DFT results

* MnH2C6O4S in C2/c: r²SCAN+rVV10 Mn phonon band center 193 cm-1, H phonon band center 1606 cm-1, C phonon band center 885 cm-1, O phonon band center 506 cm-1, S phonon band center 313 cm-1
* ScBaS2F in P4/mmm: DFT-r2SCAN Ba phonon band center 77 cm-1, Sc phonon band center 237 cm-1, S phonon band center 213 cm-1, F phonon band center 242 cm-1
* Ir2NiCa7O12 in R32: r²SCAN+U Ca phonon band center 211 cm-1, Ni phonon band center 157 cm-1, Ir phonon band center 196 cm-1, O phonon band center 383 cm-1
* TiMg6O8 in Fm-3m: DFT-r2SCAN Mg phonon band center 332 cm-1, Ti phonon band center 337 cm-1, O phonon band center 453 cm-1
* LuK3Sb2 in Ibam: r²SCAN+rVV10 K phonon band center 94 cm-1, Lu phonon band center 97 cm-1, Sb phonon band center 92 cm-1
* Cr2P3O11 in C2/c: r²SCAN+U first moment of the normalized phonon density of states 513 cm-1, equivalent Debye temperature for the first phonon frequency moment 983 K, maximum phonon gap width Δω_max 125 cm-1, zero-point energy 95.3 meV atom⁻¹, specific heat at constant volume at 298 K 0.676 J/g·K
* AlSrSi in P-6m2: DFT-r2SCAN Sr phonon band center 110 cm-1, Al phonon band center 242 cm-1, Si phonon band center 244 cm-1
* Ca5Ge3 in I4/mcm: DFT-r2SCAN Ca phonon band center 156 cm-1, Ge phonon band center 126 cm-1